Simulation summary

According to DFT-r2SCAN, NbCo₅ (Cmmm, #65) has a net moment of 1.08 μB per atom.

According to r2SCAN+rVV10, Co₂MnO₅(OH) (Cm, #8) has a net moment of 0.00 μB per atom.